DFT results

Formula, Symmetry, Theory, Net moment [μB per atom]
BiInSe, R-3m, r2SCAN, 0.00